Calculated properties

| Formula | Symmetry | Theory | Result |
|---|---|---|---|
| CaAl₂Si₆O₁₆ | P1 | r2SCAN | unit-cell volume (Z = 1) 352.0 Å³ |
| Ga₂CO | P3m1 | LDA | cell volume (Z = 1) 47.92 Å³ |
| Al₆As₅P | P31m | r²SCAN+D3(BJ)-ATM | unit cell volume 266.9 Å³; number of formula units Z 1 |
| MgNbCo2 | Fm-3m | r2SCAN | volume of the unit cell 218.0 Å³; number of formula units Z 4 |
| Ru₂P₂SeS | P2₁ | PET-OMAD-S (machine-learned potential) | volume of the conventional unit cell 184.4 Å³; number of formula units Z 2 |
| SnSi₂O₆ | C222 | rigid-ion Morse (force field) | cell volume V (Z = 2) 302.5 Å³ |
| Ca₂MgWO₆ | Fm3̄m | r2SCAN | cell volume V 473.5 Å³; number of formula units Z 4 |
| BiSbSe₃ | R3m | r²SCAN+D3(BJ) | cell volume (hexagonal axes, Z = 3) 420.0 Å³; volume per atom 28.00 Å³ |
| Pb₃SiGe₄ | P3m1 | PBEsol | cell volume (Z = 1) 229.5 Å³ |
| Ti₁₀CdIn | C2/m | PET-OMat-S (machine-learned potential) | conventional cell volume (Z = 2) 430.2 Å³; volume per atom 17.92 Å³ |
| Nb₂Co₄InGa | R3̄m | r2SCAN | volume of the conventional unit cell (hexagonal axes) 329.8 Å³; number of formula units Z 3 |
| In₄As₂NP | Cm | HSE06 | unit cell volume (Z = 2) 384.8 Å³ |
| YRu2P2 | I4/mmm | HSE12s | unit cell volume 152.0 Å³; number of atoms in the cell 10 |
| MgZnS2 | P3m1 | r2SCAN | cell volume 84.51 Å³; number of formula units Z 1 |
| Ag₃Ni₂In | P6̄m2 | PBEsol | conventional cell volume 91.96 Å³; number of atoms in the cell 6; volume per atom 15.33 Å³ |
| Sn₂GeSi | P4̄m2 | GFN1-xTB (tight binding) | unit cell volume 111.7 Å³; number of formula units Z 1 |